DFT results

B2 AuMn (space group No. 221) by GGA-PBE -> unit cell volume (2 atoms) 32.71 Å³
tetragonal Eu₂Ba₂ON₂ (space group No. 139) by r2SCAN+rVV10 -> unit cell volume (14 atoms) 293.6 Å³
AgSnSiGeTe4 (space group P2/m) by r²SCAN -> unit cell volume 212.8 Å³, number of formula units Z 1, volume per atom 26.60 Å³
monoclinic GaNa₅Ge₂ (space group No. 11) by r²SCAN -> unit-cell volume (Z = 2) 420.6 Å³